Calculated properties

Formula, Space group, Functional, Cs-site Vzz [×10²¹ V/m²], Quadrupole asymmetry parameter for cesium, Cs NQCC (absolute value) [MHz], Highest ν_NQR(Cs) [MHz], Nb-site Vzz [×10²¹ V/m²], Quadrupole asymmetry parameter for niobium
CsNbB2O6, Pmn21, r²SCAN, 3.50, 0.75, 0.290, 0.058, -1.29, 0.87